HfZrP2 [P-3m1] was studied in DFT (r2SCAN), where its nearest-neighbour Hf–P distance equals 2.57 Å and its nearest-neighbour Zr–P distance equals 2.58 Å. Within r2SCAN+rVV10 with HSE06 band edges, interstitial H (H_i) in tetragonal Ba4In2Te2Se5 [No. 127] (in the growth regime where the defect forms most readily) is found to have a formation energy with the Fermi level at midgap of 1.36 eV. orthorhombic intermetallic Pt3In2Sn [No. 63] was studied in DFT (r2SCAN), where its optical dielectric constant (real part, 633 nm) equals -7.4 and its imaginary dielectric function ε_2(633 nm) equals 12. the trigonal magnesium cadmium zinc oxide Mg2CdZnO4 (11-20) surface [No. 156] (5.0-Å-thick slab) was studied in DFT (r2SCAN), where its surface energy per unit area equals 1.21 J/m2. Within hybrid DFT (HSE06), interstitial La in rhombohedral LaAlO3 [R-3c] is found to have a free-to-bound emission linewidth at 300 K (hole capture in charge state +2) of 0.41 eV. Within vdW-DF2, triclinic indium aluminum gallium selenide In2AlGaSe6 [No. 1] is found to have an electron effective mass m* of 0.13 m_0. B1 GaN (+3% (110) biaxial strain) was studied in DFT (LDA), where its lowest Γ-point phonon frequency excluding acoustic modes (imaginary reported as negative) equals -52.05 cm^-1. cubic ScSb (100) on a cubic YPt3 (100) substrate was studied in r2SCAN+rVV10, where its W_sep equals 3.31 J/m2, its closest atomic contact across the interface equals 2.81 Å and its V_CPD equals -1.03 eV. Within DFT (r2SCAN), MnCoNi6 [Fm-3m] is found to have a ρ of 8.90 g/cm³, an energy above the convex hull of competing phases of 4 meV per atom, a cohesive energy E_c of 4.59 eV per atom and an electronic DOS g(E_F) of 0.84 per eV per atom. Within r2SCAN+rVV10, Rb2Tb2PuS6 [C2/m] is found to have a nearest-neighbour Pu–S distance of 2.69 Å, a nearest-neighbour Tb–S distance of 2.75 Å and a nearest-neighbour Rb–S distance of 3.33 Å. Within HSE12s+SOC, tetragonal LaAsSb [No. 129] is found to have an atomic volume of 27.1 Å³/atom. MnNi6Zn2 [Fmmm] was studied in r2SCAN + spin-orbit coupling, where its spin-only magnetisation equals 0.75 T.